When the (001) face of C2H7GdO8S [P-1, no. 2] (H-terminated, with H beneath) is calculated with r2SCAN+rVV10, the E_cleav is 32.1 meV/Å², the offset of occupied surface levels above the VB edge is 0.12 eV and the isotropic part of the surface stress tensor (positive for tension) is 0.3 N/m.